First-principles data

r2SCAN+rVV10 with HSE06 band edges gives Al_Zn in orthorhombic Cd2ZnTe2Se (Cmc21, #36) (in the growth that favours it most) a ΔHf (EF = E_VBM + Eg/2) of -0.11 eV.

DFT (r2SCAN) predicts that monoclinic Gd(SO4)Cl (P21/c, #14) has a highest phonon frequency ω_max of 1323 cm⁻¹, a highest LO phonon frequency at Γ of 1322 cm⁻¹, a first moment of the normalized phonon density of states of 433 cm⁻¹, a Debye temp. (from avg. phonon frequency) of 831 K, a largest phonon band gap of 329 cm⁻¹ and a zero-point energy of 80.6 meV atom⁻¹.

DFT (r2SCAN) gives tetragonal NiRhSi2 (P4mm, #99) a plasma energy of 4.73 eV, a vF,rms of 5.98 ×10⁵ m/s, a ρ·λ of 13.6 ×10⁻¹⁶ Ω m², a minimum plasma frequency of 4.51 eV, a largest principal value of ωp of 5.14 eV and a resistivity × MFP along the best axis of 12.6 ×10⁻¹⁶ Ω m².

hybrid DFT (HSE06) predicts that rhombohedral Ba2Ni2Si (R-3m, #166) has a calculated VBM–CBM gap of 0.0 eV.

r2SCAN+U gives tetragonal AlCrSnO6 (P42nm, #102) (at 300 K) a lattice thermal conductivity (kL) of 10 W/m·K, a monoisotopic lattice thermal conductivity of 10 W/m·K, a κph with boundary scattering for 100 nm grains of 6.4 W/m·K, a lattice component of thermal diffusivity of 3.4 mm²/s, a constant-volume volumetric heat capacity ρc_v of 2.96 MJ/(m³ K) and a heat-capacity-weighted phonon–phonon linewidth in per cent of frequency of 1.7.

r2SCAN+rVV10 predicts that LaYO3(100) (Pnma) on a Zn2SnO4(010) (Imma) [spinel (110)] substrate has a work of separation of 2.10 J m-2, a shortest interatomic distance across the interface of 2.00 angstrom and a dipole potential step across the interface of -1.41 eV.

r2SCAN with HSE06 band edges predicts that Co on Nb's site in CoNbO4 (C2/m) has a (-2/-1) defect level above the top of the valence band of 2.39 eV and a (-2/-1) defect level below the bottom of the conduction band of 0.97 eV.

vdW-DF-cx gives trigonal Pt2B (11-22) (P-3m1, #164) an E_vac − EF of 5.4 eV.

DFT (r2SCAN) gives Hf3Re2Tl (P4/mmm) a N(EF) including spin-orbit coupling of 0.46 per eV per atom.

r2SCAN with HSE06 band edges gives YGe on Ge(001) a φBn of 0.512 eV and a φBp of 0.140 eV.

DFT (r2SCAN) predicts that orthorhombic Mg5In2 (Ibam, #72) has a stiffness coefficient c44 of 23.5 GPa, a stiffness coefficient c55 of 30.0 GPa and a stiffness coefficient c66 of 14.9 GPa.

r2SCAN+U+rVV10 gives monoclinic Cu2AuF8 (C2/m, #12) a spontaneous magnetization of 0.082 T and a spin polarization at the Fermi level of 100 %.

hybrid DFT (HSE06) gives orthorhombic CdAlSbSe (I212121, #24) a calculated VBM–CBM gap of 1.4 eV.

DFT (r2SCAN) gives tetragonal HfPd5Zn (P4/mmm, #123) an E_f of -0.6 eV/atom.

hybrid DFT (HSE06) predicts that Sr7V4Te12O41 (P-1) has a calculated smallest valence-to-conduction band separation at the same k-point of 3.99 eV, a calculated band-gap energy (incl. SOC) of 4.00 eV and a calculated spin-orbit-corrected direct band-gap energy of 4.00 eV.

r2SCAN+rVV10 with HSE06 band edges predicts that F-43m AlP(110) on R-3m CsICl2(01-12) has a VBO (AlP relative to CsICl2) of 0.08 eV and a CBO (AlP relative to CsICl2) of -0.86 eV.